Ba5Cd2Sb5F (Cmcm) / r²SCAN+rVV10 / electrons per atom (filled shells, Sb 5p): 4.5 / band centre from the Fermi level (filled shells, Sb 5p): -1.73 eV / electrons per atom (filled shells, F 2p): 5.7 / band centre from the Fermi level (filled shells, F 2p): -6.03 eV